Simulation summary

compound, space group, functional, γel [mJ/(mol K²)]
hexagonal LiCo6P4, P-6m2, PBEsol+DMFT, 22.01
tetragonal Ti3Co2Cu, P4/mmm, PBEsol+DMFT, 22.230